First-principles data

When P63/mmc Zr(10-11) on P-1 In4Sn3O12(01-1) is calculated with r2SCAN+rVV10 (remark: this method failed a lab check: work of separation), the interface separation energy is 4.06 J m⁻².
We ran r2SCAN+rVV10 on F-43m YPtSb(110) on P21/c PrCuS2(001) and found that its interface separation energy is 1.38 J m⁻², its minimum atom–atom distance between film and substrate is 2.48 Å and its interface dipole is -0.20 eV.
When the ZrSi2(010)/WC(10-10) interface is calculated with r2SCAN+rVV10, the interface separation energy is 3.95 J m⁻², the minimum atom–atom distance between film and substrate is 2.18 Å and the contact potential difference V_CPD is -2.11 eV.
We ran r2SCAN+rVV10 on the Ti5Si3(10-10)/VN(100) interface and found that its interface separation energy is 3.69 J m⁻², its minimum atom–atom distance between film and substrate is 1.94 Å and its contact potential difference V_CPD is -0.0730 eV.
We ran r2SCAN+rVV10 on the ThSe(100)/KNbO3(100) interface (remark: this method failed a lab check: work of separation) and found that its interface separation energy is 0.654 J m⁻².
We ran r2SCAN+rVV10 on the monoclinic BiVO4(010)/c-BN(100) interface and found that its interface separation energy is 3.87 J m⁻², its minimum atom–atom distance between film and substrate is 1.47 Å and its interface dipole is -3.63 eV.
We ran r2SCAN+rVV10 on the MgO(100)/NaMgAs(001) interface, fit 2 and found that its interface separation energy is 0.449 J m⁻², its minimum atom–atom distance between film and substrate is 2.40 Å and its interface dipole is -0.0830 eV.
We ran r2SCAN+rVV10 on the LaPd3(110)/La2O2Te(103) interface (remark: this method failed a lab check: work of separation) and found that its interface separation energy is 1.63 J m⁻².
We ran r2SCAN+rVV10 on Im-3m Na(110) on I4/mmm SrGa4(112) and found that its interface separation energy is 0.870 J m⁻², its minimum atom–atom distance between film and substrate is 2.93 Å and its contact potential difference V_CPD is -0.926 eV.
When P63/mmc Nb2AlC(0001) on Pm-3m ZrRu(111) is calculated with r2SCAN+rVV10, the interface separation energy is 4.67 J m⁻², the minimum atom–atom distance between film and substrate is 2.40 Å and the contact potential difference V_CPD is 0.768 eV.
When the CsH(111)/MgWO4(010) interface is calculated with r2SCAN+rVV10, the interface separation energy is 0.17 J m⁻², the minimum atom–atom distance between film and substrate is 3.24 Å and the interface dipole is -1.40 eV.
We ran r2SCAN+rVV10 on the LaZn5(0001)/Cd(0001) interface and found that its interface separation energy is 1.71 J m⁻², its minimum atom–atom distance between film and substrate is 2.71 Å and its contact potential difference V_CPD is 0.900 eV.
When the Li3N(10-10)/Cr2O3(10-11) interface is calculated with r2SCAN+rVV10, the interface separation energy is 2.24 J m⁻², the minimum atom–atom distance between film and substrate is 1.76 Å and the interface dipole is -2.87 eV.
We ran r2SCAN+rVV10 on the Zr3AlN(001)/BaPdS2(010) interface (remark: this method failed a lab check: work of separation) and found that its interface separation energy is 2.50 J m⁻².
When the NbSi2(10-10)/Ta(110) interface is calculated with r2SCAN+rVV10, the interface separation energy is 5.08 J m⁻², the minimum atom–atom distance between film and substrate is 2.49 Å and the contact potential difference V_CPD is -0.19 eV.
We ran r2SCAN+rVV10 on the CdTe(110)/BaMgF4(010) interface and found that its interface separation energy is 0.177 J m⁻², its minimum atom–atom distance between film and substrate is 2.58 Å and its interface dipole is 0.173 eV.